DFT results

## ZnInAlTe4 (I-4)
r²SCAN+rVV10 results
distance to the next valence band: 0.00 eV

## monoclinic NaIn₅Br₆ (C2/m, monoclinic)
r²SCAN+rVV10 results
distance to the next valence band: 0.46 eV

## Fr4TlF5 (I4)
DFT-r2SCAN results
distance to the next valence band: 0.99 eV

## PtGa2Cl8 (C2/m)
r²SCAN+rVV10 results
distance to the next valence band: 0.00 eV

## trigonal KErMgCl₆ (P-31c, trigonal)
r²SCAN+rVV10 results
distance to the next valence band: 0.00 eV

## trigonal GaGeO₃ (P-31m, trigonal)
DFT-r2SCAN results
distance to the next valence band: 0.87 eV

## orthorhombic CsAuThTe₃ (Cmcm, orthorhombic)
r²SCAN+rVV10 results
distance to the next valence band: 0.31 eV

## orthorhombic Bi₄Cu₄S₉ (Pnma, orthorhombic)
DFT-r2SCAN results
distance to the next valence band: 0.00 eV